Computed values

| compound | symmetry | method | volume [Å³/atom] |
|---|---|---|---|
| BiTeO | I4/mmm | DFT (PBEsol) | 23.3 |
| In₅N₃As₂ | R3m | MACE-MPA-0 (machine-learned potential) | 20.9 |